Computed values

Q: What does r²SCAN+rVV10 give for WMo2Te4Se2 (P3m1, #156)?
A: The m_h* (ab plane) is 0.56 m_e.

Task: estimate the r2SCAN result for BiAlF6 (R-3, #148).
Answer: m_h* (ab plane) 16 m_e and m_h* along c 4.3 m_e

Q: What does r²SCAN+U give for Ce2I3Cl3 (P-6, #174)?
A: The m_h* along c is 2.7 m_e.

Q: What does r²SCAN+rVV10 give for dipotassium tetrabromopalladate (P4/mmm, #123)?
A: The m_h* (ab plane) is 9.9 m_e and the m_h* along c is 1.7 m_e.

Task: estimate the r2SCAN result for Ba3Pa2O5N2 (I4/mmm).
Answer: m_h* (ab plane) 4.4 m_e and m_h* along c 4.1 m_e

Task: estimate the r²SCAN+U result for BaZnNiF7 (P21/c, #14).
Answer: effective mass of holes in the b direction 3.7 m_e, hole effective mass at 9° from the a axis 6.2 m_e and hole effective mass at 9° from the normal to the ab plane 18 m_e

Q: What does r²SCAN+rVV10 give for RbSn2Cl5 (I4/mcm, #140)?
A: The m_h* (ab plane) is 1.7 m_e and the m_h* along c is 2.2 m_e.

Q: What does r²SCAN+rVV10 give for K3Tl3MgBr8 (R-3m)?
A: The m_h* (ab plane) is 2.1 m_e and the m_h* along c is 0.56 m_e.

Task: estimate the r²SCAN+rVV10 result for C5H12O4 (I-4, #82).
Answer: m_h* (ab plane) 8.2 m_e and m_h* along c 2.2 m_e

Task: estimate the r²SCAN+rVV10 result for CsPbBiI6 (P312, #149).
Answer: m_h* (ab plane) 5.3 m_e and m_h* along c 3.7 m_e

Task: estimate the r2SCAN result for TlBa3RhO6 (R-3c).
Answer: m_h* (ab plane) 9.7 m_e and m_h* along c 1.5 m_e

Task: estimate the r2SCAN result for KMnTiSe3 (P-1, #2).
Answer: effective mass of holes at 2° to the c-axis 2.9 m_e and m_h* (14° from b*) 5.0 m_e

Q: What does r2SCAN give for CsK2AlF6 (P21/c, #14)?
A: The hole effective mass at 2° from the normal to the ab plane is 15 m_e.

Task: estimate the r²SCAN+rVV10 result for Na3YbBr6 (C2).
Answer: hole effective mass at 7° from the a axis 2.6 m_e, effective mass of holes in the b direction 3.1 m_e and hole effective mass at 7° from the normal to the ab plane 15 m_e

Task: estimate the r²SCAN+rVV10 result for AgHI (C2/m, #12).
Answer: effective mass of holes in the b direction 1.6 m_e and m_h* along a 1.6 m_e

Q: What does r²SCAN+rVV10 give for NSe2 (P1, #1)?
A: The effective mass of holes in the b direction is 0.37 m_e, the hole effective mass at 17° from the a axis is 1.4 m_e and the hole effective mass at 17° from the normal to the ab plane is 3.8 m_e.